First-principles data

Ta₂Te₃ bilayer
functional: r²SCAN+rVV10
remark: this method failed a lab check: work of separation
W_sep: 0.349 J m⁻²

polar orthorhombic hafnia-type ZrO₂ (110)/Ir (001) interface
functional: r²SCAN+rVV10
remark: this method failed a lab check: a work of adhesion's change between two substrates
ideal work of separation: 1.84 J m⁻²
adhesion energy W_ad (capped at twice the metal's surface energy): 1.84 J m⁻²
angle of contact: 119 °

Fm-3m CsH(100) on R-3c IrF3(10-11)
functional: r²SCAN+rVV10
ideal work of separation: 2.10 J m⁻²
shortest nearest-neighbor distance across the interface: 1.57 Å
dipole-induced potential shift at the interface: -4.05 eV

P4/mmm MnIr(101) on Fd-3m LuRh2(111)
functional: r²SCAN+rVV10
ideal work of separation: 4.48 J m⁻²
shortest nearest-neighbor distance across the interface: 2.64 Å
junction contact potential: -0.131 eV

P63/mmc MgMoN2(10-12) on Pm-3m BaSnO3(100)
functional: r²SCAN+rVV10
ideal work of separation: 1.85 J m⁻²
shortest nearest-neighbor distance across the interface: 2.09 Å
dipole-induced potential shift at the interface: 0.716 eV

AlGaN₂ (010) [wurtzite (10-10)] covered by LaH₂ (111)
functional: r²SCAN+rVV10
remark: this method failed a lab check: work of separation
ideal work of separation: 1.81 J m⁻²

InTaO₄ (1̄11)/In (101) interface
functional: r²SCAN+rVV10
remark: this method failed a lab check: a work of adhesion's change between two substrates
ideal work of separation: 0.76 J m⁻²
adhesion energy W_ad (capped at twice the metal's surface energy): 0.76 J m⁻²
angle of contact: 63 °

MoSi₂ (001) covered by PdGe (111)
functional: r²SCAN+rVV10
ideal work of separation: 2.66 J m⁻²
shortest nearest-neighbor distance across the interface: 2.26 Å
junction contact potential: -0.05 eV

SrTiN₂ (001) covered by ZrOS (100)
functional: r²SCAN+rVV10
ideal work of separation: 2.09 J m⁻²
shortest nearest-neighbor distance across the interface: 2.14 Å
dipole-induced potential shift at the interface: 1.11 eV

TiSi₂ (111) [Fddd] covered by Ti₂AlN (0001)
functional: r²SCAN+rVV10
ideal work of separation: 4.01 J m⁻²
shortest nearest-neighbor distance across the interface: 2.36 Å
junction contact potential: 0.298 eV

polar orthorhombic hafnia-type HfO₂ (110)/Cr (110) interface
functional: r²SCAN+rVV10
remark: this method failed a lab check: a work of adhesion's change between two substrates
ideal work of separation: 2.26 J m⁻²
adhesion energy W_ad (capped at twice the metal's surface energy): 2.26 J m⁻²
angle of contact: 106 °

RbO (011) covered by Bi₂Ti₄O₁₁ (100)
functional: r²SCAN+rVV10
ideal work of separation: 0.493 J m⁻²
shortest nearest-neighbor distance across the interface: 2.14 Å
dipole-induced potential shift at the interface: 2.29 eV

InSe (0001) [P6₃/mmc] covered by PrMg (111)
functional: r²SCAN+rVV10
remark: this method failed a lab check: work of separation
ideal work of separation: 1.52 J m⁻²

P21/c Ca3WO6(10-1) on F-43m CdTe(110)
functional: r²SCAN+rVV10
ideal work of separation: 0.526 J m⁻²
shortest nearest-neighbor distance across the interface: 2.21 Å
dipole-induced potential shift at the interface: -0.746 eV

ReB₂ (101̄0)/Ru (0001) interface
functional: r²SCAN+rVV10
ideal work of separation: 5.20 J m⁻²
adhesion energy W_ad (capped at twice the metal's surface energy): 5.20 J m⁻²
angle of contact: 53 °
vertical distance across the interface: 1.91 Å

HfN (001)/K (110) interface
functional: r²SCAN+rVV10
ideal work of separation: 0.46 J m⁻²
adhesion energy W_ad (capped at twice the metal's surface energy): 0.26 J m⁻²
angle of contact: 0 °
vertical distance across the interface: 3.41 Å

I41/amd YSi2(001) on R-3m CuInO2(11-20)
functional: r²SCAN+rVV10
remark: this method failed a lab check: work of separation
ideal work of separation: 1.55 J m⁻²

Ge₂As₂Te₅ (0001) covered by K₂S (111)
functional: r²SCAN+rVV10
ideal work of separation: 0.23 J m⁻²
shortest nearest-neighbor distance across the interface: 3.41 Å
dipole-induced potential shift at the interface: -1.02 eV

Mo₅Si₃ (101)/Ir (111) interface
functional: r²SCAN+rVV10
remark: this method failed its lab check
ideal work of separation: 5.23 J m⁻²
adhesion energy W_ad (capped at twice the metal's surface energy): 5.23 J m⁻²
angle of contact: 37 °

Cmcm ZrSi(010) on I4/mmm Li2CN2(101)
functional: r²SCAN+rVV10
remark: this method failed a lab check: work of separation
ideal work of separation: 0.43 J m⁻²

ZnPdF₆ (011̄2) covered by Ru (0001)
functional: r²SCAN+rVV10
remark: this method failed a lab check: work of separation
ideal work of separation: 3.01 J m⁻²

BAs (110) covered by ZrSe₃ (001)
functional: r²SCAN+rVV10
ideal work of separation: 0.44 J m⁻²
shortest nearest-neighbor distance across the interface: 2.01 Å
dipole-induced potential shift at the interface: -0.11 eV

Si₂CN₄ (100) covered by FeP₂ (010)
functional: r²SCAN+rVV10
ideal work of separation: 1.28 J m⁻²
shortest nearest-neighbor distance across the interface: 1.68 Å
dipole-induced potential shift at the interface: 0.27 eV

AlSb (110) covered by MgCl₂ (0001)
functional: r²SCAN+rVV10
ideal work of separation: 0.136 J m⁻²
shortest nearest-neighbor distance across the interface: 3.67 Å
dipole-induced potential shift at the interface: -0.0461 eV

SiC (110) [F4̄3m] covered by Zn₂SnO₄ (100) [spinel (110)]
functional: r²SCAN+rVV10
ideal work of separation: 2.83 J m⁻²
shortest nearest-neighbor distance across the interface: 1.63 Å
dipole-induced potential shift at the interface: 0.642 eV

BaSiF₆ (101̄0) covered by Ta₂Se₃ (101̄)
functional: r²SCAN+rVV10
remark: this method failed a lab check: work of separation
ideal work of separation: 0.266 J m⁻²

F-43m GaP(110) on R-3m Ba3P2O8(0001)
functional: r²SCAN+rVV10
ideal work of separation: 0.219 J m⁻²
shortest nearest-neighbor distance across the interface: 3.45 Å
dipole-induced potential shift at the interface: 0.358 eV

cubic SrZrO₃ (110) covered by cubic CdS (110)
functional: r²SCAN+rVV10
ideal work of separation: 1.14 J m⁻²
shortest nearest-neighbor distance across the interface: 2.18 Å
dipole-induced potential shift at the interface: 1.19 eV

P₂O₅ (100) covered by Mo₃Si (110)
functional: r²SCAN+rVV10
remark: this method failed a lab check: work of separation
ideal work of separation: 1.72 J m⁻²

Sb₂Te₃ (0001) covered by Cu₃Sn (021)
functional: r²SCAN+rVV10
remark: this method failed a lab check: work of separation
ideal work of separation: 0.59 J m⁻²

WSe₂ (0001) covered by PrBr₃ (101̄0)
functional: r²SCAN+rVV10
ideal work of separation: 0.18 J m⁻²
shortest nearest-neighbor distance across the interface: 3.50 Å
dipole-induced potential shift at the interface: -0.05 eV

Mg₃NF₃ (100) covered by cubic CdS (110), lattice match 2
functional: r²SCAN+rVV10
ideal work of separation: 0.573 J m⁻²
shortest nearest-neighbor distance across the interface: 2.38 Å
dipole-induced potential shift at the interface: 1.23 eV